Calculated properties

BiLaSe$_{3}$ (Cmcm) by r²SCAN shifted to the HSE06 gap+SOC → calculated energy difference ΔE (absorption onset minus band gap) 0.20 eV, E$_{onset}$ (direct absorption, α = 10/μm) 1.73 eV, α$_{dir}$(589 nm) 24 per μm, limiting efficiency of a 0.5-micrometre-thick solar cell based on the direct absorption spectrum 13.0 %